First-principles data

CsCeCrO4 (Imma) | r²SCAN+SOC | m_orb(Ce) for M ∥ c: -0.039 μB | m_orb(Cr) for M ∥ c: -0.028 μB | m_orb(Ce) for M ∥ b: -0.067 μB | m_orb(Cr) for M ∥ b: -0.034 μB